Sn5S2Se2Te (R3m, #160), -2.4% biaxial strain in the (10-10) plane by HSE06 → energy relative to the unstrained structure 0.307 meV/atom, average in-plane stress (σ_xx + σ_yy)/2 (tensile > 0) -0.689 GPa